Computed values

| crystal | space group | case | method | remark | result |
|---|---|---|---|---|---|
| ordered Sc2Te2.5S0.5 | C2/m, #12 | holes | r²SCAN with spin–orbit coupling | The undoped crystal's own electrons and holes change the coefficient by 10 μV/K or more up to 10²¹ per cm³ at 300 K, up to 10²¹ at 600 K and up to 10²¹ at 900 K, and the second set's often at heavier doping and lower temperature too. Those values, of which some even have their sign reversed, hang on the overlap, and on giving electrons and holes the same relaxation time. r2SCAN can close a real gap | Seebeck coefficient at 900 K (doping 1e+21 per cm³) 15 μV/K |
| YRhGe2 | Immm, #71 | holes | r²SCAN with spin–orbit coupling | The undoped crystal's own electrons and holes change the coefficient by 10 μV/K or more up to 10²¹ per cm³ at 300 K, up to 10²¹ at 600 K and up to 10²¹ at 900 K, and the second set's often at heavier doping and lower temperature too. Those values, of which some even have their sign reversed, hang on the overlap, and on giving electrons and holes the same relaxation time | Seebeck coefficient at 900 K (doping 1e+18 per cm³) -7 μV/K; Seebeck coefficient at 900 K (doping 1e+19 per cm³) -7 μV/K; Seebeck coefficient at 900 K (doping 1e+20 per cm³) -7 μV/K; Seebeck coefficient at 900 K (doping 1e+21 per cm³) -5 μV/K |
| Ba2YGaTe5 | Cmc21, #36 | holes | r²SCAN with spin–orbit coupling | The undoped crystal's own electrons and holes change the coefficient by 10 μV/K or more up to 10¹⁸ per cm³ at 600 K and up to 10¹⁹ at 900 K, and the second set's often at heavier doping and lower temperature too. Those values, of which some even have their sign reversed, hang on the gap, and on giving electrons and holes the same relaxation time. r2SCAN usually makes a gap too narrow. HSE06 gives these bands a gap of 0.82 eV | Seebeck coefficient at 900 K (doping 1e+18 per cm³) -97 μV/K; Seebeck coefficient at 900 K (doping 1e+19 per cm³) 298 μV/K; Seebeck coefficient at 900 K (doping 1e+20 per cm³) 224 μV/K; Seebeck coefficient at 900 K (doping 1e+21 per cm³) 73 μV/K |
| AgAsS2 | R-3, #148 | holes | r²SCAN with spin–orbit coupling | - | Seebeck coefficient at 900 K (doping 1e+18 per cm³) 789 μV/K; Seebeck coefficient at 900 K (doping 1e+19 per cm³) 592 μV/K; Seebeck coefficient at 900 K (doping 1e+20 per cm³) 394 μV/K; Seebeck coefficient at 900 K (doping 1e+21 per cm³) 192 μV/K |